Calculated properties

monoclinic HfGeSiN4 [P2_1/m] by GLLB-SC -> mean electron mass 0.43 electron masses
B20 PtGa by PBEsol with the coupling to phonons -> Sommerfeld coefficient γ 1.21 mJ/(mol K²)
gamma titanium aluminide, -1.5% biaxial strain in the (001) plane by r²SCAN -> lowest optical phonon at the zone centre (negative if imaginary) 276.7 cm⁻¹
tetragonal GdYMg2Au4 [P4/mmm] by r²SCAN -> net moment 0.93 μB per atom
tetragonal K4CaTe3 [I4/mcm] by PBE -> net moment 0.00 μB per atom
orthorhombic LaAcNiO4 [Cmc2_1] by r²SCAN -> density 7.80 g/cm³, energy above competing phases 325 meV/atom, cohesive energy 5.98 eV/atom
rhombohedral TlAlO2 [R32] by r²SCAN -> mean electron mass 0.61 electron masses
trigonal ordered AlP0.25As0.25Sb0.5 [P3m1] by PBEsol -> computed smallest direct gap 0.288 eV
rhombohedral ScYN2 [R3m] by PBEsol -> lowest optical phonon at the zone centre (negative if imaginary) 111.8 cm⁻¹, mean electronic relative permittivity 6.805, long-wavelength refractive index (mean over directions) 2.609, birefringence (extraordinary less ordinary index) -0.023
rhombohedral YInSe2 [R-3m] by r²SCAN -> energy of formation -1.51 eV per atom
vacancy-ordered double perovskite potassium hexabromopalladate(IV) by HSE06 -> computed band gap 1.19 eV
tetragonal Ca2CuO2Br2 [I4/mmm], 2D slab, 2 layers by PBE+D3(BJ) -> cleavage energy 0.35 J/m²
orthorhombic KAgCrO4 [Cmcm] by r2SCAN+rVV10 -> density 4.19 g/cm³, energy above competing phases 21 meV/atom, cohesive energy 4.42 eV/atom
RbKCoO3 [Ama2] by r2SCAN+U -> computed least direct gap 1.86 eV
delafossite CuAlO2 [R-3m], at 2 GPa by PBEsol -> shear modulus (Hill average) 83.13 GPa, Young's modulus (Hill average) 217.7 GPa, elastic constant C11 313.6 GPa, elastic constant C12 81.68 GPa, elastic constant C13 99.88 GPa
TlOCl [Pmmn] by r²SCAN -> mean electron mass 0.28 electron masses
orthorhombic Cs3AgGe4 [Pmmn] by r²SCAN -> energy of formation -0.27 eV per atom
hexagonal titanium diboride by PBE -> density of states within about 0.4 eV of the Fermi level 0.136 states/eV per atom
monoclinic Ag2FeO3 [C2/m] by r2SCAN+U -> largest atomic moment 3.99 μB, magnetisation 0.00 T, lead of parallel spins over the best other order -26 meV per magnetic atom
Na2Tl4(CO3)3 [Cm] by r²SCAN -> density 5.20 g/cm³, cohesive energy 4.66 eV/atom
cubic thallium(I) tungstate [Fd-3m] by r²SCAN -> density 8.10 g/cm³, cohesive energy 5.08 eV/atom [lab value: Tl2WO4 (hexagonal): density = 7.854 g/cm³]
orthorhombic ZnCrS2 [I2_12_12_1] by r2SCAN+rVV10 -> largest atomic moment 3.30 μB, magnetisation 0.59 T, size of the spin polarisation at Fermi level 100 %, lead of parallel spins over the best other order 5 meV per magnetic atom
fcc scandium trihydride by r²SCAN -> density 2.98 g/cm³, energy above competing phases 114 meV/atom, cohesive energy 3.25 eV/atom, states at Fermi level 0.19 per eV per atom
rock-salt barium sulphide [Fm-3m], +0.75% biaxial strain in the (111) plane by GLLB-SC -> computed smallest direct gap 4.633 eV [lab value: unstrained BaS (NaCl structure, Fm-3m): smallest direct gap = 3.94 eV (2 K, at X)]
trigonal Zr3CN2(10-10) [P-3m1], 11.4 Å film by PBE -> work function 3.55 eV
Cs2CdFe(CN)6 [Fm-3m] by HSE06 -> computed band gap 5.75 eV
monoclinic GdCI [C2/m] by r2SCAN+rVV10 -> density 6.52 g/cm³, energy above competing phases -35 meV/atom, cohesive energy 5.52 eV/atom, states at Fermi level 0.21 per eV per atom
triclinic NaMn2O4 [P-1] by r2SCAN+U -> energy of formation -1.98 eV per atom
monoclinic lead metavanadate [C2/m] by r²SCAN -> hole mass in the heaviest direction 11.38 mₑ, holes' distance to the next band at their edge 1.25 eV, electrons' least distance to the next band, among the states near their edge 0.05 eV, holes' least distance to the next band, among the states near their edge 0.97 eV, complexity factor of the electrons 1.9
orthorhombic YCoC2H [Amm2] by r²SCAN -> volume 9.9 Å³ per atom
ZrGeO4 [Cmmm], +3% uniaxial strain along [100], other dimensions held by PBEsol -> computed band gap 1.18 eV
orthorhombic MnFeCo [Pnma] by r²SCAN -> net moment 2.74 μB per atom